At the DFT-r2SCAN level, CuCoSe2 in Cm shows a net moment per formula unit of 0.00 μB. At the DFT-r2SCAN level, CaPd3Ti4O12 in Im-3 shows a total magnetization per formula unit of 0.00 Bohr magnetons.